First-principles data

r2SCAN run on Sr2ZnOsO6 double perovskite finished: unit cell volume = 246.8 Å³, number of formula units Z = 2
HSE06 run on orthorhombic Nb2VCr in Cmmm finished: unit cell volume = 120.1 Å³, number of atoms in the cell = 8
vdW-DF3-opt2 run on trigonal CaMg2N2 in P-3m1 finished: volume of the conventional unit cell (Z = 1) = 65.30 Å³
r2SCAN run on monoclinic KMgPO4 in P2_1 finished: conventional cell volume = 406.3 Å³, number of formula units Z = 4
r2SCAN run on tetragonal MgTiGa2 in P4/mmm finished: cell volume (Z = 1) = 65.20 Å³
SevenNet-l3i5 (machine-learned potential) run on RbKNiF6 in F-43m finished: cell volume V = 598.6 Å³, number of atoms in the cell = 36
PBEsol run on tetragonal ScInAl2N4 in I-4 finished: cell volume V (16 atoms) = 199.1 Å³, volume per atom = 12.44 Å³
PBE run on trigonal KPbLuF6 in P31c finished: unit-cell volume = 260.5 Å³, number of atoms in the cell = 18